DFT results

Task: estimate the HSE06 hybrid DFT result for CuKCs4O2S (space group #123).
Answer: unit cell volume 306.4 Å³, number of atoms in the cell 9 and volume per atom 34.04 Å³

Task: estimate the DFT (PBEsol) result for AuNi2Pd4Co (space group #99).
Answer: cell volume V 107.5 Å³, number of formula units Z 1 and volume per atom 13.43 Å³

Q: What does PET-OMat-S (machine-learned potential) give for Pd8VNb (space group #65)?
A: The unit-cell volume (Z = 2) is 307.7 Å³.

Q: What does r2SCAN meta-GGA give for CsBC8 (space group #194)?
A: The cell volume V (40 atoms) is 610.8 Å³ and the volume per atom is 15.27 Å³.

Q: What does r2SCAN+D3(BJ) give for Cd3S2Se (space group Imm2)?
A: The unit cell volume (12 atoms) is 312.9 Å³.

Q: What does r2SCAN meta-GGA give for GaY2Si (space group #38)?
A: The volume of the conventional unit cell (Z = 2) is 182.2 Å³.

Q: What does r2SCAN+rVV10 give for Pb3TiO5 (space group P21)?
A: The volume of the conventional unit cell (18 atoms) is 310.1 Å³.

Q: What does r2SCAN+rVV10 give for WSSe (space group P-3m1)?
A: The cell volume V (Z = 2) is 117.6 Å³ and the volume per atom is 19.60 Å³.

Q: What does vdW-DF3-opt2 give for silver tetracyanoborate (space group #215)?
A: The cell volume V is 187.0 Å³ and the number of atoms in the cell is 10.

Q: What does DFT-LDA give for Mg2PbI6 (space group C2/m)?
A: The unit cell volume (18 atoms) is 632.0 Å³.

Q: What does SCAN give for Y2Mg2O5 (space group #194)?
A: The unit cell volume is 253.6 Å³ and the number of formula units Z is 2.

Task: estimate the r2SCAN+rVV10 result for YICl2 (space group #63).
Answer: cell volume (Z = 4) 445.8 Å³

Task: estimate the r2SCAN meta-GGA result for Sr2GeTe (space group #63).
Answer: cell volume V 538.4 Å³ and number of atoms in the cell 16

Q: What does r2SCAN+rVV10 give for GaFeCu2Te4 (space group #121)?
A: The unit cell volume (Z = 2) is 423.8 Å³ and the volume per atom is 26.49 Å³.

Q: What does PET-OMat-S+D3(BJ) (machine-learned potential) give for AsNS2F6 (space group C2/m)?
A: The cell volume (20 atoms) is 317.1 Å³.

Q: What does r2SCAN+rVV10 give for K6Br5Cl (space group #12)?
A: The unit cell volume (Z = 2) is 820.1 Å³.

Q: What does r2SCAN+rVV10 give for CrGeTe2 (space group P4/mmm)?
A: The volume of the unit cell (Z = 1) is 98.04 Å³ and the volume per atom is 24.51 Å³.

Task: estimate the r2SCAN+rVV10 result for ABBF (space group #146).
Answer: volume of the conventional unit cell (hexagonal axes, 39 atoms) 321.8 Å³

Task: estimate the r2SCAN meta-GGA result for α-Si3N4 (space group P31c).
Answer: cell volume (Z = 4) 292.6 Å³

Task: estimate the r2SCAN meta-GGA result for NiCoRhIr (space group #160) (remark: doubtful).
Answer: unit cell volume (hexagonal axes) 151.2 Å³ and number of formula units Z 3

Q: What does BEEF-vdW give for Cu3BaO4 (space group #65)?
A: The unit-cell volume is 252.4 Å³ and the number of formula units Z is 2.

Q: What does r2SCAN+U give for Ni2SrF6 (space group #162)?
A: The unit-cell volume is 124.9 Å³ and the number of formula units Z is 1.

Task: estimate the B3PW91 result for Al4NbEr (space group #216).
Answer: volume of the unit cell 421.6 Å³ and number of atoms in the cell 24

Task: estimate the optB86b-vdW result for ordered In0.25Ga0.75Sb (space group #160).
Answer: volume of the conventional unit cell (hexagonal axes) 739.7 Å³, number of atoms in the cell 24 and volume per atom 30.82 Å³

Q: What does r2SCAN+rVV10 give for Zr4PTe5 (space group C2/m)?
A: The cell volume V is 531.6 Å³ and the number of formula units Z is 2.

Q: What does r2SCAN meta-GGA give for Ti3Se4 (space group #176)?
A: The conventional cell volume (Z = 2) is 305.3 Å³ and the volume per atom is 21.81 Å³.

Q: What does r2SCAN meta-GGA give for NiPt3Ge2Si2 (space group #6)?
A: The conventional cell volume is 120.5 Å³ and the number of atoms in the cell is 8.

Task: estimate the r2SCAN+rVV10 result for YHoLi2Te4 (space group #164).
Answer: volume of the unit cell (Z = 1) 224.4 Å³

Q: What does rev-vdW-DF2 give for Sn2GeTe6 (space group P-3m1)?
A: The conventional cell volume (Z = 1) is 272.2 Å³ and the volume per atom is 30.25 Å³.

Q: What does HISS give for GeSi2C2Sn (space group I-4m2)?
A: The volume of the conventional unit cell is 181.2 Å³ and the number of formula units Z is 2.

Task: estimate the DFT (PBEsol) result for ordered Mg0.25Cd0.25Zn0.5O (space group #8).
Answer: cell volume V (16 atoms) 206.0 Å³

Task: estimate the r2SCAN meta-GGA result for Mg2Ge2PBi3 (space group #5).
Answer: cell volume V (Z = 2) 491.7 Å³ and volume per atom 30.73 Å³